Ni5Ru2 in C2/c, (51-1) surface by r2SCAN meta-GGA → specific surface energy 2.35 J m-2
NbSe<sub>2</sub>Cl<sub>2</sub>, nanosheet, uniaxial strain of +2% in the sheet plane, transverse to the shortest primitive vector, no Poisson relaxation by r2SCAN meta-GGA → strain energy per atom 2.677 meV per atom, uniaxial stress (tension positive) 1.305 N/m
K2Nb3SbO11 in P-1 by r2SCAN meta-GGA → net magnetic moment μ 0.00 μB per atom
hexagonal Zr<sub>5</sub>RuSb<sub>3</sub> in P6<sub>3</sub>/mcm, no. 193 by r2SCAN meta-GGA → interband ε<sub>2</sub> at 3 eV 19, interband ε<sub>2</sub> at 5 eV 12
CeRuPO in P4/nmm by r2SCAN meta-GGA → ρ 7.37 g/cm^3
tetragonal ordered Sr<sub>0.5</sub>Ca<sub>0.5</sub> in P4/mmm, no. 123 by r2SCAN meta-GGA → single-crystal elastic constant C11 26.1 GPa, single-crystal elastic constant C12 3.8 GPa, single-crystal elastic constant C13 12.7 GPa, single-crystal elastic constant C33 18.5 GPa, single-crystal elastic constant C44 11.7 GPa, single-crystal elastic constant C66 3.0 GPa
tetragonal Co<sub>2</sub>Ag<sub>3</sub>Al<sub>3</sub> in P4/mmm, no. 123 by DFT-LDA → density of states N(E) averaged over approximately E<sub>F</sub> ± 0.2 eV 0.530 states/eV per atom, spin polarization near the Fermi level 6.66 %, largest atomic spin magnetic moment 0.360 Bohr magnetons
orthorhombic BaAg<sub>2</sub>AsS<sub>4</sub> in I222, no. 23 by r²SCAN+rVV10 → electric field gradient V<sub>zz</sub> at Ag -13.4 ×10²¹ V/m², (V<sub>xx</sub> − V<sub>yy</sub>)/V<sub>zz</sub> at the Ag site 0.60, electric field gradient V<sub>zz</sub> at Ba -3.49 ×10²¹ V/m², (V<sub>xx</sub> − V<sub>yy</sub>)/V<sub>zz</sub> at the Ba site 0.55, absolute value of the nuclear quadrupole coupling constant of barium 19.9 MHz, highest NQR transition frequency for Ba 10.4 MHz
antiperovskite Sr<sub>3</sub>SbN by r²SCAN+rVV10 → net magnetic moment μ 0.00 μB per atom
tetragonal Pr<sub>2</sub>Pt<sub>2</sub>In in P4/mbm, no. 127 by r2SCAN meta-GGA → In 5p electron count per atom (filled states) 2.1, In 5p-band center vs. E<sub>F</sub> (occupied states) -2.22 eV
orthorhombic Ta<sub>7</sub>Mo in Pmmm, no. 47 by DFT-LDA → density of states N(E) averaged over approximately E<sub>F</sub> ± 0.2 eV 1.126 states/eV per atom
tetragonal Sc<sub>4</sub>Ru<sub>3</sub>Au in P4/mmm, no. 123 by r2SCAN meta-GGA → interband ε<sub>2</sub> at 3 eV 13, interband ε<sub>2</sub> at 5 eV 11
orthorhombic HfZrTiRh in Imm2, no. 44 by r2SCAN meta-GGA → net magnetic moment μ 0.00 μB per atom
VCoAl5 in P4/mmm by r2SCAN meta-GGA → absorption cross section per unit volume of a small sphere in water from 400 to 700 nm 13 μm²/μm³, absorption cross section per unit volume of a small sphere in water from 700 to 1350 nm 4.6 μm²/μm³
ordered Hf<sub>0.5</sub>Zr<sub>0.5</sub>O<sub>2</sub> in P-4m2, no. 115, interstitial Co (Co<sub>i</sub>) by r²SCAN, against HSE06's band edges → depth of the donor charge transition level from the CBM 1.08 eV, acceptor level above the VBM 5.28 eV, deepest defect level measured from the nearest band edge 2.81 eV
monoclinic ZnCdHgSe<sub>2</sub>Te in Cm, no. 8 by MACE-MPA-0 (machine-learned potential) → ΔH<sub>f</sub> -0.46 eV atom⁻¹
trigonal Sr<sub>3</sub>Ga<sub>3</sub>Ge<sub>2</sub>NbO<sub>14</sub> in P321, no. 150, T = 600 K by r2SCAN meta-GGA → median MFP of heat-carrying phonons 4.8 nm, median v<sub>g</sub> of heat-carrying phonons 2.5 km s⁻¹, median τ<sub>ph</sub> (heat carriers) 1.8 ps
orthorhombic K<sub>3</sub>TaSe<sub>4</sub> in Ama2, no. 40 by HSE06 hybrid DFT → calculated band gap E<sub>g</sub> 3.01 eV
tetragonal Pd<sub>5</sub>AlI<sub>2</sub> in I4/mmm, no. 139 by r²SCAN+rVV10 → density of states at the Fermi level with spin-orbit coupling 0.33 per eV per atom
tetragonal La<sub>2</sub>IrPt<sub>4</sub>Ga<sub>3</sub> in P-4m2, no. 115 by r2SCAN meta-GGA → first-neighbor distance r(Pt–Ga) 2.48 angstrom, first-neighbor distance r(Ir–Pt) 2.64 angstrom, first-neighbor distance r(La–Pt) 3.14 angstrom
LuTaO4 in I41/a, Zr on Lu's site by HSE06 hybrid DFT → transition level ε(+/0) measured from the VBM 5.27 eV, transition level ε(+/0) measured down from the CBM 0.74 eV, transition level ε(0/−) measured from the VBM 5.79 eV, transition level ε(0/−) measured down from the CBM 0.22 eV
Sc2MnAuC in P4/mmm by PBEsol+DMFT (remark: not the ground state) → max. long-lived d moment (PM state) 1.704 Bohr magnetons, maximum equal-time d-shell moment 2.456 Bohr magnetons, mass enhancement m*/m 2.446
tetragonal ordered RhIn<sub>0.5</sub>Al<sub>0.5</sub> in P4/mmm, no. 123 by r2SCAN meta-GGA → g(E<sub>F</sub>) 0.30 per eV per atom
rutile MnF<sub>2</sub> by RPBE (remark: the highest polar mode's) → long-wavelength transverse optical (TO) phonon frequency 291 1/cm